DFT results

- Ga3 Mo1 O6 [R-3]: derived from the RPA on the spins' coupling (on r2SCAN+U's orbitals) EFM − E_AFM for the lowest antiparallel configuration (RPA) 609 meV per magnetic atom
- Ag4 Te4 Ti1 [I-42m], 300 K: r2SCAN+rVV10 lattice thermal conductivity 0.62 W/m-K, kL (no isotope scattering) 0.62 W/m-K, polycrystalline lattice thermal conductivity (100 nm grain size) 0.44 W/m-K, lattice contribution to the thermal diffusivity 0.44 mm²/s, heat capacity at constant volume (Cv) 1.39 MJ/(m³ K), heat-capacity-weighted phonon–phonon linewidth in per cent of frequency 5.2
- O6 P2 Pd1 [C2/c]: r²SCAN electric field gradient Vzz at P -6.44 ×10²¹ V/m², ηQ(P) 0.72
- Mg1 Pd3 Zr2 [P-3m1]: r²SCAN reflectance dip wavelength 400 nm, R at the reflectance dip 33 %
- (NH4)2MnF6 [P63mc]: HSE06 largest unsigned sphere-projected magnetic moment among manganese sites 2.54 μB
- Hf1 Pt2 Se5 Te1 [P3m1], -2.4% isotropic strain within the (0001) plane: r2SCAN+D3(BJ) εzz (z normal to the (0001) plane) 3.694 %
- As2 O6 Sr3 [R-3c]: r²SCAN density ρ 4.81 g/cm3, energy relative to competing phases -21 meV per atom, atomisation energy per atom 5.02 eV atom⁻¹
- C1 Cr2 Rh2 [R-3m]: r²SCAN (remark: metallic, and in good metals electrons carry most of the heat) K/μ 1.62, vl 6.72 km s⁻¹, transverse wave speed cT 3.92 km s⁻¹, mean sound velocity vm 4.34 km s⁻¹, Debye temperature 576 K, minimum lattice thermal conductivity 1.6 W/m-K
- Ag1 Cu4 La1 [F-43m]: LDA cell volume per atom 15 Å^3/atom
- Ni6 Sc3 Zn2 [Im-3m]: r²SCAN C11 182 GPa, C12 95.2 GPa, C44 81.1 GPa
- Cu1 Mg1 P2 Y1 [P3m1]: r²SCAN K/μ 1.53, vl 5.84 km s⁻¹, transverse wave speed cT 3.45 km s⁻¹, mean sound velocity vm 3.83 km s⁻¹, Debye temperature 427 K, minimum lattice thermal conductivity 1.0 W/m-K
- O1 Se1 Zn2 [I-42d]: r²SCAN compression modulus 98 GPa
- Ga2 In3 P4 Sb1 [Cm]: HSE06 theoretical energy gap 1.2 eV
- Ba2 S8 Sn3 [C2/m], 600 K: r2SCAN+rVV10 phonon frequency below which 50% of the heat is carried 32 cm-1, phonon frequency below which 90% of the heat is carried 92 cm-1
- Ca1 Cs1 F6 Rh1 [Imma]: r²SCAN effective mass of holes in the a direction 1.6 mₑ
- C1 Hf2 [P-31m], fixed Nb2C cell: GGA-PBEsol min. optical phonon freq. at Γ (imag. as negative) 65.32 cm-1